DFT results

r²SCAN gives CaGaNY2 (space group P4/mmm) a density of electronic states at ε_F of 0.075 per eV per atom. r²SCAN gives a defect pair of N at the O position and N at the O position in magnesium oxide a binding energy of the complex for N_O (q = +1) + N_O (q = +2) ⇌ (N_O-N_O) (q = +3) (positive means attraction) of 3.75 eV, a binding energy of the complex for N_O (q = +1) + N_O (q = +1) ⇌ (N_O-N_O) (q = +2) (positive means attraction) of 2.20 eV, a binding energy of the complex for N_O (q = -1) + N_O (q = 0) ⇌ (N_O-N_O) (q = -1) (positive means attraction) of 0.54 eV and a binding energy of the complex for N_O (q = -1) + N_O (q = -1) ⇌ (N_O-N_O) (q = -2) (positive means attraction) of -0.53 eV.